W7Mo in R-3m was studied in r²SCAN, where its adsorption energy of H2O by r2SCAN equals -0.67 eV, its adsorption energy of NH3 by r2SCAN equals -1.09 eV and its adsorption energy of H2O less that of NH3 by r2SCAN equals 0.422 eV.
Within r²SCAN, a (101) slab of RhNi2O4 in Imma, orthorhombic (slab: large) is found to have an adsorption energy of H2O by r2SCAN of -1.31 eV, an adsorption energy of NH3 by r2SCAN of -1.55 eV and an adsorption energy of H2O less that of NH3 by r2SCAN of 0.24 eV.